RhPdNi2Ge2 (space group P4mm, tetragonal) / MS1 / volume of the unit cell 77.71 Å³ / number of formula units Z 1 / volume per atom 12.95 Å³